Compound; Symmetry; Functional; Result
magnesium orthostannate; C2/m; r2SCAN; "shortest O–neighbor distance in the first coordination shell 1.960 Å; maximum first-shell bond length around oxygen 2.126 Å"
Rb8As2Te; Immm; r2SCAN+rVV10; "n(Rb 4p) per atom summed over filled states 6.0; VBM-referenced center of mass of the occupied Rb 4p partial DOS -12.49 eV; n(As 4s) per atom summed over filled states 1.8; VBM-referenced center of mass of the occupied As 4s partial DOS -8.40 eV; n(As 4p) per atom summed over filled states 4.8; VBM-referenced center of mass of the occupied As 4p partial DOS -0.34 eV"